Simulation summary

At the r2SCAN+rVV10 level, amorphous Te72Ge19S9 (remark: a learned potential made the glass) shows a phonon entropy at 300 K of 5.66 k_B per atom and a zero point energy EZP of 21.6 meV atom⁻¹.
At the r2SCAN+rVV10 level, amorphous S40Te29Se16Ge15 (remark: a learned potential made the glass) shows a phonon entropy at 300 K of 4.71 k_B per atom and a zero point energy EZP of 31.6 meV atom⁻¹.
At the r2SCAN+rVV10 level, amorphous Nb72Ge14Zr14 oxide (remark: a learned potential made the glass) shows a phonon entropy at 300 K of 2.35 k_B per atom and a zero point energy EZP of 72.2 meV atom⁻¹.
According to r2SCAN+rVV10, amorphous Si25Te50S25 (remark: a learned potential made the glass) has a phonon entropy at 300 K of 4.58 k_B per atom and a zero point energy EZP of 36.3 meV atom⁻¹.
According to r²SCAN, Co50Fe21Si17Nb12 glass (remark: a learned potential made the glass) has a phonon entropy at 300 K of 3.40 k_B per atom and a zero point energy EZP of 39.7 meV atom⁻¹.
At the r2SCAN+rVV10 level, amorphous SiO2-GeO2-TiO2-BaO (molar ratio 50:22:22:6) (remark: a learned potential made the glass) shows a phonon entropy at 300 K of 2.04 k_B per atom and a zero point energy EZP of 89.9 meV atom⁻¹.
At the r2SCAN+rVV10 level, amorphous Ge41Se34Sb25 (remark: a learned potential made the glass) shows a phonon entropy at 300 K of 4.94 k_B per atom and a zero point energy EZP of 25.3 meV atom⁻¹.
According to r2SCAN+rVV10, amorphous Se56Sb39Ge5 (remark: a learned potential made the glass) has a phonon entropy at 300 K of 5.36 k_B per atom and a zero point energy EZP of 22.4 meV atom⁻¹.
At the r2SCAN+rVV10 level, amorphous Te53Se24As13Sb10 (remark: a learned potential made the glass) shows a phonon entropy at 300 K of 5.81 k_B per atom and a zero point energy EZP of 19.3 meV atom⁻¹.
At the r²SCAN level, amorphous Co75Hf14B11 (remark: a learned potential made the glass) shows a phonon entropy at 300 K of 3.56 k_B per atom and a zero point energy EZP of 40.3 meV atom⁻¹.
At the r2SCAN+rVV10 level, amorphous Bi2O3-Ta2O5 (molar ratio 61:39) (remark: a learned potential made the glass) shows a phonon entropy at 300 K of 3.07 k_B per atom and a zero point energy EZP of 58.6 meV atom⁻¹.
At the r2SCAN+rVV10 level, amorphous Sb10Te90 (remark: a learned potential made the glass) shows a phonon entropy at 300 K of 6.27 k_B per atom and a zero point energy EZP of 15.9 meV atom⁻¹.
At the r2SCAN+rVV10 level, amorphous Hf91Si9 oxynitride with 22% N (remark: a learned potential made the glass) shows a phonon entropy at 300 K of 2.42 k_B per atom and a zero point energy EZP of 70.9 meV atom⁻¹.
At the r2SCAN+rVV10 level, amorphous La0.54Y0.24Al0.22O0.77N0.49 (remark: a learned potential made the glass) shows a phonon entropy at 300 K of 2.81 k_B per atom and a zero point energy EZP of 58.8 meV atom⁻¹.
At the r2SCAN+rVV10 level, amorphous Ge45Se37Sb18 (remark: a learned potential made the glass) shows a phonon entropy at 300 K of 4.87 k_B per atom and a zero point energy EZP of 25.9 meV atom⁻¹.
According to r2SCAN+rVV10, amorphous HfO2-SiO2-ZrO2 (molar ratio 64:22:14) (remark: a learned potential made the glass) has a phonon entropy at 300 K of 2.27 k_B per atom and a zero point energy EZP of 75.5 meV atom⁻¹.
According to r2SCAN+rVV10, amorphous Se40Ge34As26 (remark: a learned potential made the glass) has a phonon entropy at 300 K of 4.67 k_B per atom and a zero point energy EZP of 28.0 meV atom⁻¹.
According to r2SCAN+rVV10, amorphous In2O3-Ga2O3 (34 mol% Ga2O3, balance In2O3) (remark: a learned potential made the glass) has a phonon entropy at 300 K of 2.59 k_B per atom and a zero point energy EZP of 63.6 meV atom⁻¹.
At the r2SCAN+rVV10 level, amorphous Al2O3-Y2O3-HfO2 (molar ratio 43.1:19.5:37.4) (remark: a learned potential made the glass) shows a phonon entropy at 300 K of 2.04 k_B per atom and a zero point energy EZP of 77.6 meV atom⁻¹.
According to r2SCAN+rVV10, amorphous Si0.81La0.19O1.48N0.28 (remark: a learned potential made the glass) has a phonon entropy at 300 K of 1.86 k_B per atom and a zero point energy EZP of 96.8 meV atom⁻¹.
At the r2SCAN+rVV10 level, amorphous SiO2-MgO (molar ratio 82:18) (remark: a learned potential made the glass) shows a phonon entropy at 300 K of 1.73 k_B per atom and a zero point energy EZP of 101 meV atom⁻¹.
At the r²SCAN level, amorphous Fe59Mn17Ta16Mo8 (remark: a learned potential made the glass; some cells are partly ordered) shows a phonon entropy at 300 K of 3.81 k_B per atom and a zero point energy EZP of 34.2 meV atom⁻¹.
At the r²SCAN level, Fe39Co31B20Si10 glass (remark: a learned potential made the glass) shows a phonon entropy at 300 K of 2.84 k_B per atom and a zero point energy EZP of 52.1 meV atom⁻¹.
According to r²SCAN, amorphous Ni76Mo14N10 (remark: a learned potential made the glass; some cells are partly ordered) has a phonon entropy at 300 K of 3.52 k_B per atom and a zero point energy EZP of 40.3 meV atom⁻¹.